Simulation summary

Formula  Symmetry  Method  Result
C18H20Cd2N10O12  P-1  r2SCAN+rVV10  nitrogen 2p occupation number per atom 3.4; centroid of the occupied N 2p PDOS (E_VBM = 0) -4.26 eV; hydrogen 1s occupation number per atom 0.6; centroid of the occupied H 1s PDOS (E_VBM = 0) -6.11 eV
FePdIrO6  P-31c  r2SCAN+U  oxygen 2p occupation number per atom 4.9; centroid of the occupied O 2p PDOS (E_F = 0) -4.10 eV
trigonal Co1 Gd2 I2 Si1  P3m1  r2SCAN+rVV10  gadolinium 5d occupation number per atom 2.1; gadolinium 4f occupation number per atom 7.1; centroid of the occupied Gd 4f PDOS (E_F = 0) -5.24 eV; cobalt 3d occupation number per atom 7.9; centroid of the occupied Co 3d PDOS (E_F = 0) -1.53 eV; silicon 3p occupation number per atom 3.1
pyrite-type CdO2  -  r2SCAN meta-GGA  cadmium 4d occupation number per atom 10; centroid of the occupied Cd 4d PDOS (E_VBM = 0) -7.47 eV; oxygen 2p occupation number per atom 4.6; centroid of the occupied O 2p PDOS (E_VBM = 0) -4.03 eV
C11H12N2O  P21  r2SCAN+rVV10  nitrogen 2p occupation number per atom 3.3; centroid of the occupied N 2p PDOS (E_VBM = 0) -4.87 eV
orthorhombic Al1 Hg2 K1 Se4  I222  r2SCAN+rVV10  potassium 3p occupation number per atom 6.0; centroid of the occupied K 3p PDOS (E_VBM = 0) -12.94 eV; mercury 5d occupation number per atom 9.9; centroid of the occupied Hg 5d PDOS (E_VBM = 0) -6.52 eV; aluminum 3p occupation number per atom 1.7; selenium 4p occupation number per atom 4.8
monoclinic In1 Rb1 Se2  C2/c  r2SCAN+rVV10  rubidium 4p occupation number per atom 6.0; centroid of the occupied Rb 4p PDOS (E_VBM = 0) -10.27 eV; indium 5s occupation number per atom 1.0; centroid of the occupied In 5s PDOS (E_VBM = 0) -5.48 eV; indium 5p occupation number per atom 1.6; selenium 4p occupation number per atom 4.8
tetragonal Ga7 La2 Zn1  P-4m2  r2SCAN meta-GGA  gallium 4s occupation number per atom 1.0; centroid of the occupied Ga 4s PDOS (E_F = 0) -7.15 eV; gallium 4p occupation number per atom 2.2; centroid of the occupied Ga 4p PDOS (E_F = 0) -3.75 eV